DFT results

Within r²SCAN+rVV10 shifted to the HSE06 gap, C19H14N2O4 (P-1) is found to have a calculated optical absorption onset relative to Eg of 0.08 eV, an absorption threshold for vertical transitions at α = 10 μm⁻¹ of 2.38 eV, a direct absorption coefficient at 589 nm of 0.00 per μm and a limiting efficiency of a 0.5-micrometre-thick solar cell based on the direct absorption spectrum of 17.0 %. Within r²SCAN+rVV10 shifted to the HSE06 gap, Hg2As3Cl (C2/c) is found to have a calculated optical absorption onset relative to Eg of 0.41 eV, an absorption threshold for vertical transitions at α = 10 μm⁻¹ of 2.07 eV, a direct absorption coefficient at 589 nm of 12 per μm and a limiting efficiency of a 0.5-micrometre-thick solar cell based on the direct absorption spectrum of 17.9 %. RbPuSe4 (P4/nbm) was studied in r²SCAN+rVV10 shifted to the HSE06 gap, where its calculated optical absorption onset relative to Eg equals 0.08 eV, its absorption threshold for vertical transitions at α = 10 μm⁻¹ equals 2.70 eV, its direct absorption coefficient at 589 nm equals 5.2 per μm and its limiting efficiency of a 0.5-micrometre-thick solar cell based on the direct absorption spectrum equals 24.4 %. BaAuNpO6 (C2) was studied in r²SCAN shifted to the HSE06 gap + SOC, where its calculated optical absorption onset relative to Eg equals 0.06 eV, its absorption threshold for vertical transitions at α = 10 μm⁻¹ equals 3.34 eV, its direct absorption coefficient at 589 nm equals 0.00 per μm and its limiting efficiency of a 0.5-micrometre-thick solar cell based on the direct absorption spectrum equals 14.4 %.